First-principles data

Task: estimate the r2SCAN+rVV10 result for Ge3Te4 (C2/m) (remark: metallic, and in good metals electrons carry most of the heat).
Answer: B/G ratio 2.10, speed of sound (longitudinal) 3.39 km s⁻¹, transverse elastic wave velocity vt 1.83 km s⁻¹, average acoustic velocity 2.04 km s⁻¹, Debye temperature TD 201 K and minimum lattice contribution to the thermal conductivity 0.43 W/(m·K)

Q: What does r²SCAN give for Fe12Tb2P7 (Pm) (remark: metallic, and in good metals electrons carry most of the heat)?
A: The B/G ratio is 1.55, the speed of sound (longitudinal) is 5.58 km s⁻¹, the transverse elastic wave velocity vt is 3.28 km s⁻¹, the average acoustic velocity is 3.64 km s⁻¹, the Debye temperature TD is 462 K and the minimum lattice contribution to the thermal conductivity is 1.2 W/(m·K).

Task: estimate the r²SCAN result for Al2BaGeO6 (C2/c).
Answer: B/G ratio 1.67, speed of sound (longitudinal) 4.63 km s⁻¹, transverse elastic wave velocity vt 2.67 km s⁻¹, average acoustic velocity 2.97 km s⁻¹, Debye temperature TD 366 K and minimum lattice contribution to the thermal conductivity 0.95 W/(m·K)

Task: estimate the r²SCAN result for Ca2Pt4InGe3 (P-4m2) (remark: metallic, and in good metals electrons carry most of the heat).
Answer: B/G ratio 6.12, speed of sound (longitudinal) 3.67 km s⁻¹, transverse elastic wave velocity vt 1.34 km s⁻¹, average acoustic velocity 1.53 km s⁻¹, Debye temperature TD 169 K and minimum lattice contribution to the thermal conductivity 0.49 W/(m·K)

Task: estimate the r²SCAN result for Cs2ZrO3 (cesium metazirconate) (Cmcm).
Answer: B/G ratio 2.33, speed of sound (longitudinal) 3.77 km s⁻¹, transverse elastic wave velocity vt 1.97 km s⁻¹, average acoustic velocity 2.20 km s⁻¹, Debye temperature TD 235 K and minimum lattice contribution to the thermal conductivity 0.55 W/(m·K)

Task: estimate the r²SCAN result for Al9Ni3Mg (C2/m) (remark: metallic, and in good metals electrons carry most of the heat).
Answer: B/G ratio 1.76, speed of sound (longitudinal) 7.27 km s⁻¹, transverse elastic wave velocity vt 4.13 km s⁻¹, average acoustic velocity 4.59 km s⁻¹, Debye temperature TD 560 K and minimum lattice contribution to the thermal conductivity 1.5 W/(m·K)

Task: estimate the r2SCAN+rVV10 result for Hg2TeSe (R3m) (remark: metallic, and in good metals electrons carry most of the heat).
Answer: B/G ratio 3.89, speed of sound (longitudinal) 2.83 km s⁻¹, transverse elastic wave velocity vt 1.24 km s⁻¹, average acoustic velocity 1.40 km s⁻¹, Debye temperature TD 131 K and minimum lattice contribution to the thermal conductivity 0.29 W/(m·K)

Task: estimate the r²SCAN result for CrWHf (Imma) (remark: metallic, and in good metals electrons carry most of the heat).
Answer: B/G ratio 2.02, speed of sound (longitudinal) 4.55 km s⁻¹, transverse elastic wave velocity vt 2.49 km s⁻¹, average acoustic velocity 2.77 km s⁻¹, Debye temperature TD 324 K and minimum lattice contribution to the thermal conductivity 0.81 W/(m·K)

Q: What does r²SCAN give for PrBi2O4I (P4/mmm)?
A: The B/G ratio is 1.84, the speed of sound (longitudinal) is 3.82 km s⁻¹, the transverse elastic wave velocity vt is 2.15 km s⁻¹, the average acoustic velocity is 2.39 km s⁻¹, the Debye temperature TD is 264 K and the minimum lattice contribution to the thermal conductivity is 0.62 W/(m·K).

Q: What does r²SCAN give for CuPdNi2Sc4 (R-3m) (remark: metallic, and in good metals electrons carry most of the heat)?
A: The B/G ratio is 2.47, the speed of sound (longitudinal) is 5.41 km s⁻¹, the transverse elastic wave velocity vt is 2.77 km s⁻¹, the average acoustic velocity is 3.11 km s⁻¹, the Debye temperature TD is 363 K and the minimum lattice contribution to the thermal conductivity is 0.94 W/(m·K).

Q: What does r²SCAN give for Cu2La2AsO2S (P4mm) (remark: metallic, and in good metals electrons carry most of the heat)?
A: The B/G ratio is 1.92, the speed of sound (longitudinal) is 4.72 km s⁻¹, the transverse elastic wave velocity vt is 2.62 km s⁻¹, the average acoustic velocity is 2.92 km s⁻¹, the Debye temperature TD is 334 K and the minimum lattice contribution to the thermal conductivity is 0.82 W/(m·K).

Task: estimate the r²SCAN result for Pt3PdCo (C2/m) (remark: metallic, and in good metals electrons carry most of the heat).
Answer: B/G ratio 2.75, speed of sound (longitudinal) 4.45 km s⁻¹, transverse elastic wave velocity vt 2.20 km s⁻¹, average acoustic velocity 2.47 km s⁻¹, Debye temperature TD 301 K and minimum lattice contribution to the thermal conductivity 0.83 W/(m·K)

Q: What does r²SCAN give for CaSiB2O6 (R-3)?
A: The B/G ratio is 1.84, the speed of sound (longitudinal) is 9.00 km s⁻¹, the transverse elastic wave velocity vt is 5.05 km s⁻¹, the average acoustic velocity is 5.62 km s⁻¹, the Debye temperature TD is 793 K and the minimum lattice contribution to the thermal conductivity is 2.4 W/(m·K).

Q: What does r²SCAN give for Ru3Zr2Sb2 (R3m)?
A: The B/G ratio is 2.02, the speed of sound (longitudinal) is 5.64 km s⁻¹, the transverse elastic wave velocity vt is 3.08 km s⁻¹, the average acoustic velocity is 3.44 km s⁻¹, the Debye temperature TD is 388 K and the minimum lattice contribution to the thermal conductivity is 0.94 W/(m·K).

Task: estimate the r²SCAN result for AlGaFe2 (P4/mmm) (remark: metallic, and in good metals electrons carry most of the heat).
Answer: B/G ratio 1.75, speed of sound (longitudinal) 6.07 km s⁻¹, transverse elastic wave velocity vt 3.45 km s⁻¹, average acoustic velocity 3.84 km s⁻¹, Debye temperature TD 489 K and minimum lattice contribution to the thermal conductivity 1.3 W/(m·K)

Q: What does r²SCAN give for Zn2GeSe4 (I-4)?
A: The B/G ratio is 1.67, the speed of sound (longitudinal) is 3.95 km s⁻¹, the transverse elastic wave velocity vt is 2.28 km s⁻¹, the average acoustic velocity is 2.53 km s⁻¹, the Debye temperature TD is 261 K and the minimum lattice contribution to the thermal conductivity is 0.57 W/(m·K).

Task: estimate the r²SCAN result for Rh3Co3Nb2 (Pmmm) (remark: metallic, and in good metals electrons carry most of the heat).
Answer: B/G ratio 2.10, speed of sound (longitudinal) 5.92 km s⁻¹, transverse elastic wave velocity vt 3.20 km s⁻¹, average acoustic velocity 3.57 km s⁻¹, Debye temperature TD 446 K and minimum lattice contribution to the thermal conductivity 1.2 W/(m·K)

Q: What does r²SCAN give for La3ScGa2 (Ibam) (remark: metallic, and in good metals electrons carry most of the heat)?
A: The B/G ratio is 2.44, the speed of sound (longitudinal) is 3.53 km s⁻¹, the transverse elastic wave velocity vt is 1.82 km s⁻¹, the average acoustic velocity is 2.04 km s⁻¹, the Debye temperature TD is 197 K and the minimum lattice contribution to the thermal conductivity is 0.42 W/(m·K).

Task: estimate the r²SCAN result for Au2AgPtSc4 (R-3m) (remark: metallic, and in good metals electrons carry most of the heat).
Answer: B/G ratio 3.03, speed of sound (longitudinal) 4.16 km s⁻¹, transverse elastic wave velocity vt 1.99 km s⁻¹, average acoustic velocity 2.24 km s⁻¹, Debye temperature TD 249 K and minimum lattice contribution to the thermal conductivity 0.63 W/(m·K)

Q: What does r²SCAN give for AlZn2Cu5 (I4/mmm) (remark: metallic, and in good metals electrons carry most of the heat)?
A: The B/G ratio is 3.16, the speed of sound (longitudinal) is 5.02 km s⁻¹, the transverse elastic wave velocity vt is 2.37 km s⁻¹, the average acoustic velocity is 2.66 km s⁻¹, the Debye temperature TD is 344 K and the minimum lattice contribution to the thermal conductivity is 1.0 W/(m·K).

Q: What does r²SCAN give for ZrTi3 (Pmmn) (remark: metallic, and in good metals electrons carry most of the heat)?
A: The B/G ratio is 2.44, the speed of sound (longitudinal) is 5.71 km s⁻¹, the transverse elastic wave velocity vt is 2.94 km s⁻¹, the average acoustic velocity is 3.29 km s⁻¹, the Debye temperature TD is 368 K and the minimum lattice contribution to the thermal conductivity is 0.91 W/(m·K).

Task: estimate the r²SCAN result for VNi6Sn (P4/mmm) (remark: metallic, and in good metals electrons carry most of the heat).
Answer: B/G ratio 2.23, speed of sound (longitudinal) 5.99 km s⁻¹, transverse elastic wave velocity vt 3.17 km s⁻¹, average acoustic velocity 3.54 km s⁻¹, Debye temperature TD 465 K and minimum lattice contribution to the thermal conductivity 1.3 W/(m·K)

Task: estimate the r²SCAN result for Sr2Pt8Ge (Amm2) (remark: metallic, and in good metals electrons carry most of the heat).
Answer: B/G ratio 2.82, speed of sound (longitudinal) 3.99 km s⁻¹, transverse elastic wave velocity vt 1.96 km s⁻¹, average acoustic velocity 2.20 km s⁻¹, Debye temperature TD 245 K and minimum lattice contribution to the thermal conductivity 0.62 W/(m·K)

Q: What does r2SCAN+rVV10 give for GaSr3Na3P4 (P63mc)?
A: The B/G ratio is 1.57, the speed of sound (longitudinal) is 4.96 km s⁻¹, the transverse elastic wave velocity vt is 2.91 km s⁻¹, the average acoustic velocity is 3.22 km s⁻¹, the Debye temperature TD is 327 K and the minimum lattice contribution to the thermal conductivity is 0.70 W/(m·K).